Computed values

Compound & Space group & System & Functional & Remark & Formation energy for E$_F$ in the middle of the band gap [eV] \\
\hline
B2 In1 O6 Sc1 & R$\bar{3}$ & scandium vacancy (V$_{\mathrm{Sc}}$), in the growth that favours it most & r²SCAN with HSE06 band edges & - & 4.00 \\
zircon-type ZrSiO$_4$ & - & silicon vacancy (V$_{\mathrm{Si}}$), in the growth that favours it most & r²SCAN with HSE06 band edges & - & 4.66 \\
Sb3 Sc1 Te6 & R$\bar{3}$m & tellurium antisite on the antimony site (Te$_{\mathrm{Sb}}$), in the growth that favours it most & r²SCAN+rVV10 with HSE06 band edges & - & 0.62 \\
scheelite-type strontium tungsten oxide & - & native strontium interstitial (Sr$_{\mathrm{i}}$), in the growth that favours it most & r²SCAN with HSE06 band edges & further charges may be stable & 2.76 \\
Ba2CaAl2P4 & C2/m & Ca vacancy, in the growth that favours it most & r²SCAN+rVV10 with HSE06 band edges & further charges may be stable & 2.57 \\
Be1 Mg1 P4 Sn2 & I$\bar{4}$ & phosphorus vacancy (V$_{\mathrm{P}}$), in the growth that favours it most & r²SCAN with HSE06 band edges & - & 1.56 \\
rock-salt cadmium(II) sulfide & - & cadmium antisite on the sulfur site (Cd$_{\mathrm{S}}$), in the growth that favours it most & r²SCAN with HSE06 band edges & - & -0.15 \\
Ba1 Te4 Y2 & Pnma & tellurium vacancy (V$_{\mathrm{Te}}$), site 4c at 0.37 0.25 0.53, in the growth that favours it most & r²SCAN+rVV10 with HSE06 band edges & further charges may be stable & 0.77 \\
tetragonal scheelite bismuth orthovanadate & - & oxygen vacancy (Vac$_{\mathrm{O}}$), in the growth that favours it most & r²SCAN with HSE06 band edges & further charges may be stable & -0.48 \\
CuGa3As2Se2 & P-4m2 & F on Se's site, in the growth that favours it most & r²SCAN with HSE06 band edges & - & 1.70 \\
Ca1 Cu1 Sb1 & P6$_3$/mmc & substitutional carbon on the antimony site (C$_{\mathrm{Sb}}$), in the growth that favours it most & r²SCAN with HSE06 band edges & - & 2.61 \\
Ba3SrO4 & Cmmm & O vacancy, site 4i at 0 0.26 0, in the growth that favours it most & r²SCAN with HSE06 band edges & further charges may be stable & -1.49 \\
La1 O12 Y7 & C2/c & substitutional magnesium on the lanthanum site (Mg$_{\mathrm{La}}$), in the growth that favours it most & r²SCAN with HSE06 band edges & - & 0.54 \\
SrTiN2 & P4/nmm & interstitial Sr, in the growth that favours it most & r²SCAN with HSE06 band edges & further charges may be stable & 2.12 \\
β-ruthenium tetraphosphide & - & ruthenium vacancy (V$_{\mathrm{Ru}}$), site 2i at 0.06 0.63 0.33, in the growth that favours it most & r²SCAN with HSE06 band edges & further charges may be stable & 1.71 \\
calcium scandium oxide & Fd$\bar{3}$m & scandium antisite on the calcium site (Sc$_{\mathrm{Ca}}$), in the growth that favours it most & r²SCAN with HSE06 band edges & further charges may be stable & -1.83 \\
Al2 As3 Ga1 & Cc & aluminum antisite on the gallium site (Al$_{\mathrm{Ga}}$), in the growth that favours it most & r²SCAN with HSE06 band edges & - & 0.00 \\
AgGaTeSe & Cc & Ga vacancy, in the growth that favours it most & r²SCAN+rVV10 with HSE06 band edges & further charges may be stable & 1.57 \\
Se1 Te3 Zn4 & P$\bar{4}$3m & tellurium antisite on the zinc site (Te$_{\mathrm{Zn}}$), in the growth that favours it most & r²SCAN+rVV10 with HSE06 band edges & - & 1.95 \\
In1 P3 Si1 & Pnma & substitutional selenium on the phosphorus site (Se$_{\mathrm{P}}$), site 4c at 0.13 0.25 0.1, in the growth that favours it most & r²SCAN with HSE06 band edges & - & 0.69 \\
K2AgAs3Se6 & P21/c & Sn on As's site, site 4e at 0.39 0.17 0.51, in the growth that favours it most & r²SCAN+rVV10 with HSE06 band edges & - & 0.57 \\
Ag1 Cu2 P1 S4 & Pmn2$_1$ & substitutional nitrogen on the sulfur site (N$_{\mathrm{S}}$), site 2a at 0 0.13 0.59, in the growth that favours it most & r²SCAN with HSE06 band edges & further charges may be stable & 1.49 \\
bismuth pyrotitanate & C2/m & native oxygen interstitial (O$_{\mathrm{i}}$), in the growth that favours it most & r²SCAN with HSE06 band edges & further charges may be stable & -0.41 \\
Al2 La4 O9 & P2$_1$/c & substitutional fluorine on the oxygen site (F$_{\mathrm{O}}$), site 4e at 0.43 0 0.11, in the growth that favours it most & r²SCAN with HSE06 band edges & further charges may be stable & -1.15 \\
O'-form phosphorus(V) oxide & - & oxygen vacancy (V$_{\mathrm{O}}$), site 8d at 0.13 0.0 0.29, in the growth that favours it most & r²SCAN+rVV10 with HSE06 band edges & - & 1.67 \\
CaGe4O9 & C2 & Pm on Ca's site, in the growth that favours it most & r²SCAN with HSE06 band edges & - & -0.94 \\
S3 Sn1 Sr1 & Pnma & hydrogen in an interstitial position (H$_{\mathrm{i}}$), in the growth that favours it most & r²SCAN with HSE06 band edges & further charges may be stable & 0.76 \\
tetragonal strontium magnesium molybdenum oxide & - & magnesium antisite on the molybdenum site (Mg$_{\mathrm{Mo}}$), in the growth that favours it most & r²SCAN with HSE06 band edges & - & 4.49 \\
As3 Ga5 Se3 & Pmm2 & arsenic antisite on the gallium site (As$_{\mathrm{Ga}}$), site 1a at 0 0 0, in the growth that favours it most & r²SCAN+rVV10 with HSE06 band edges & - & 1.70 \\
Be1 Cd3 Se4 & P$\bar{4}$3m & substitutional fluorine on the selenium site (F$_{\mathrm{Se}}$), in the growth that favours it most & r²SCAN+rVV10 with HSE06 band edges & - & 1.58 \\
Ag2 Al1 Ga1 O4 & P$\bar{3}$m1 & substitutional cobalt on the gallium site (Co$_{\mathrm{Ga}}$), in equilibrium with the phases into which the crystal would decompose & r²SCAN with HSE06 band edges & further charges may be stable & -0.07 \\
bixbyite In2O3 & Ia-3 & Sn on In's site, site 8a at 0 0 0, in the growth that favours it most & r²SCAN with HSE06 band edges & further charges may be stable; Its formation energy is below zero at every Fermi level, so either the crystal takes up this defect in bulk, or a competing phase that would limit it isn't listed & -1.76 \\